Calculations on BaCaGa4O8 (Imm2) (at 20 GPa) with r2SCAN+D3(BJ)-ATM yield an orientationally averaged electronic relative permittivity εr,∞ of 3.439 and a polarization-averaged long-wavelength refractive index of 1.855.

With PBEsol, we obtain for InN6Sc4Y (P3m1) (remark: doubtful) an orientationally averaged electronic relative permittivity εr,∞ of 10.91 and a polarization-averaged long-wavelength refractive index of 3.303.

With PBEsol, we obtain for Ba4N2S2Sr (C2/m) (remark: doubtful) an orientationally averaged electronic relative permittivity εr,∞ of 6.759 and a polarization-averaged long-wavelength refractive index of 2.600.

Calculations on Y2Ag2Se3S (Cm) (at 6 GPa) with r2SCAN+D3(BJ) yield an orientationally averaged electronic relative permittivity εr,∞ of 7.696 and a polarization-averaged long-wavelength refractive index of 2.774.

With r2SCAN, we obtain for GaGeNaS2Se2 (C2) an orientationally averaged electronic relative permittivity εr,∞ of 4.953 and a polarization-averaged long-wavelength refractive index of 2.226.

With PBEsol, we obtain for SrPb5Te6 (C2/m) (+3% biaxial strain in the (010) plane) (remark: doubtful) an orientationally averaged electronic relative permittivity εr,∞ of 20.20 and a polarization-averaged long-wavelength refractive index of 4.494.

Calculations on GeO5SiZn (C2/c) with AK13 yield an orientationally averaged electronic relative permittivity εr,∞ of 3.197 and a polarization-averaged long-wavelength refractive index of 1.788.

With r2SCAN+D4, we obtain for CaN4P2 (Cc) an orientationally averaged electronic relative permittivity εr,∞ of 4.168 and a polarization-averaged long-wavelength refractive index of 2.042.

With LDA+U, we obtain for ilmenite magnesium titanate an orientationally averaged electronic relative permittivity εr,∞ of 4.498, a polarization-averaged long-wavelength refractive index of 2.121 and an extraordinary minus ordinary refractive index of -0.258. When it is measured, the refractive index is 2.19 (geikielite (hexagonal), mean index).

With PBEsol, we obtain for HfZr2SiC4 (P3m1) (+1.5% biaxial strain in the (11-20) plane, other dimensions held) (remark: doubtful) an orientationally averaged electronic relative permittivity εr,∞ of 15.18 and a polarization-averaged long-wavelength refractive index of 3.895.

Calculations on F6Fr2GaNa (Fm-3m) with PBEsol yield an orientationally averaged electronic relative permittivity εr,∞ of 2.518, a polarization-averaged long-wavelength refractive index of 1.587 and an extraordinary minus ordinary refractive index of 0.000.

Calculations on AlGa2PAs2 (I-4m2) (+3% uniaxial strain along [100]) with PBEsol (remark: doubtful) yield an orientationally averaged electronic relative permittivity εr,∞ of 11.46 and a polarization-averaged long-wavelength refractive index of 3.385.

With SOGGA, we obtain for ordered Cs0.5K0.5InO (Cm) (remark: doubtful) an orientationally averaged electronic relative permittivity εr,∞ of 5.946 and a polarization-averaged long-wavelength refractive index of 2.438.

Calculations on Br2Cl4Rb2S (I4/mmm) with HLE16 yield an orientationally averaged electronic relative permittivity εr,∞ of 2.977, a polarization-averaged long-wavelength refractive index of 1.725 and an extraordinary minus ordinary refractive index of 0.121.

With PBEsol, we obtain for BrH3Sr2 (P-3m1) an orientationally averaged electronic relative permittivity εr,∞ of 4.513, a polarization-averaged long-wavelength refractive index of 2.124 and an extraordinary minus ordinary refractive index of -0.104.

Calculations on HgCdC4N4S4 (I-4) (+3% uniaxial strain along [100]) with r2SCAN+D4 yield an orientationally averaged electronic relative permittivity εr,∞ of 3.418 and a polarization-averaged long-wavelength refractive index of 1.849. In experiments on unstrained HgCdC4N4S4 (I-4), the refractive index is 1.9543 (single crystal, at 706.5 nm, in the basal plane, 293 K).